Simulation summary

TiIrTe4 in P2/m, #10 by r2SCAN+rVV10 -> nearest neighbours (Ir–Te) 2.67 Å, nearest neighbours (Ti–Te) 2.73 Å
La2ScInO6 in P21/c, #14 by DFT (r2SCAN) -> quadrupole coupling size (Sc) 3.87 MHz, highest NQR line (Sc) 0.761 MHz, field gradient Vzz (In) 1.87 ×10²¹ V/m², field gradient's asymmetry (In) 0.72, quadrupole coupling size (In) 34.9 MHz, highest NQR line (In) 5.56 MHz
MoTe2O7 in P21/c, #14, for T = 600 K by DFT (r2SCAN) -> frequency below which heat is carried in 100 nm grains (50%) 41 cm-1, frequency below which heat is carried in 100 nm grains (90%) 441 cm-1
MnPdNi2 in P4/mmm, #123 by HISS -> lowest optical phonon at the zone centre (negative if imaginary) 141.4 cm⁻¹
SrCuO2 in Cmcm, #63, for T = 600 K by DFT (r2SCAN) -> lattice thermal conductivity 3.7 W/(m K), isotopically pure lattice thermal conductivity 3.7 W/(m K), lattice thermal conductivity in 100 nm grains 2.9 W/(m K), lattice thermal diffusivity 1.3 mm²/s, isochoric heat capacity 2.77 MJ/(m³ K), heat capacity weighted anharmonic linewidth percent of frequency 5.2
Ag2CrBr6 in P-1, #2 by r2SCAN+U+rVV10 -> plasma frequency 0.63 eV, rms Fermi velocity 1.14 ×10⁵ m/s, resistivity times mean free path 155 ×10⁻¹⁶ Ω m², lowest plasma frequency 0.31 eV, highest plasma frequency 0.88 eV, resistivity times mean free path along best axis 86.5 ×10⁻¹⁶ Ω m²
Nb3VB7 in Cmcm by DFT (r2SCAN) -> absorption of a small sphere in water (400 to 700 nm) 15 μm²/μm³, absorption of a small sphere in water (700 to 1350 nm) 4.1 μm²/μm³
YB3O6 in Ibam, interstitial H by hybrid DFT (HSE06) (remark: further charges may be stable) -> transition level above valence band (+1/-1) 3.58 eV, transition level below conduction band (+1/-1) 3.35 eV
AlSnSbO6 in P-31c, #163 by DFT (r2SCAN) -> energy above hull 42 meV/atom, cohesive energy 5.06 eV/atom, density 6.30 g/cm³, formation energy with spin-orbit coupling -2.117 eV/atom
Hg2CdS3 in Cmc21 by r2SCAN+rVV10 -> bulk modulus 62 GPa
Tb2Fe17N3 in R-3m, #166 by DFT (r2SCAN) -> plasma frequency 1.98 eV, rms Fermi velocity 2.09 ×10⁵ m/s, resistivity times mean free path 30.2 ×10⁻¹⁶ Ω m², lowest plasma frequency 1.87 eV, highest plasma frequency 2.19 eV, resistivity times mean free path along best axis 27.2 ×10⁻¹⁶ Ω m²
TiV5 in C2/m, #12, (31-2) face by DFT (PBEsol) -> surface energy 2.68 J/m2
FrCuNiF6 in Imma, #74 by r2SCAN+U -> nearest neighbours (Cu–F) 1.89 Å, nearest neighbours (Ni–F) 1.96 Å, nearest neighbours (Fr–F) 3.11 Å
CaGa2Se4 in Fddd, #70, Ga_Ca, Wyckoff position 8a (0.12, 0.12, 0.12) by hybrid DFT (HSE06) (remark: further charges may be stable) -> transition level above valence band (+1/-1) 0.97 eV, transition level below conduction band (+1/-1) 2.07 eV
NbRu5 in P-62m, #189 by DFT (r2SCAN) (remark: without LO-TO splitting) -> highest zone-center phonon frequency 227 cm-1
Ca2Ir2GaSn3 in Cm, #8 by DFT (r2SCAN) -> states at the Fermi level 0.40 per eV per atom